DFT results

Crystal & Space group & Method & Remark & Result \\
\hline
Mn$_{3}$C$_{2}$ & R-3c, rhombohedral & GGA-PBEsol & - & volume of the conventional unit cell (hexagonal axes) 270.8 Å³; number of atoms in the cell 30 \\
Al$_{3}$Fe$_{3}$CuMn & Imm2, orthorhombic & r2SCAN meta-GGA & doubtful: it relaxed to a cell whose proportions differ from the given one's by over 8% & volume of the conventional unit cell 205.9 Å³; number of atoms in the cell 16 \\
Sn$_{2}$STe & R-3m, rhombohedral & DFT-LDA & - & volume of the conventional unit cell (hexagonal axes) 318.9 Å³; number of formula units Z 3 \\
Hf$_{2}$NSe & R3m, rhombohedral & r2SCAN meta-GGA & - & volume of the conventional unit cell (hexagonal axes, Z = 3) 184.5 Å³ \\
Co$_{4}$NiTa & F-43m, cubic & GGA-PBEsol & - & volume of the conventional unit cell 274.3 Å³; number of formula units Z 4; volume per atom 11.43 Å³ \\
NbLaNaKO$_{5}$ & P4/nmm, tetragonal & r2SCAN meta-GGA & - & volume of the conventional unit cell 277.9 Å³; number of formula units Z 2 \\
Ga$_{2}$SrTe$_{4}$ & I4/m, tetragonal & r2SCAN+rVV10 & - & volume of the conventional unit cell 470.1 Å³; number of atoms in the cell 14 \\
BiSnSbSe$_{4}$ & R3m, rhombohedral & rVV10 & - & volume of the conventional unit cell (hexagonal axes, Z = 3) 607.3 Å³ \\
CoTeBr & C2/m, monoclinic & rVV10 & - & volume of the conventional unit cell (12 atoms) 284.8 Å³ \\
M'-lutetium tantalate & P2/c, monoclinic & r2SCAN+rVV10 & - & volume of the conventional unit cell (12 atoms) 140.8 Å³; volume per atom 11.73 Å³ \\
rocksalt calcium selenide & - & PET-MAD-S 1.6+D3(BJ) (machine-learned potential) & - & volume of the conventional unit cell 205.8 Å³; number of atoms in the cell 8 \\
Nb11Os & Immm & GFN1-xTB (tight binding) & - & volume of the conventional unit cell (24 atoms) 440.0 Å³ \\
BeO6 & I-42d & r2SCAN meta-GGA & - & volume of the conventional unit cell (Z = 4) 702.0 Å³ \\
BeAl2O4 & Pnma & vdW-DF3-opt2 & - & volume of the conventional unit cell 231.0 Å³; number of formula units Z 4 \\
zincblende cadmium selenide & F-43m, cubic & DFT-LDA & - & volume of the conventional unit cell (8 atoms) 215.2 Å³ \\
Rb2GeCl3Br & Fmm2 & GGA-PBEsol & - & volume of the conventional unit cell 890.8 Å³; number of formula units Z 4 \\